| Crystal | Space group | Theory | Calculated band gap [eV] |
|---|---|---|---|
| PuBaNa2Cl8 | No. 10 | r2SCAN+U | 0.69 |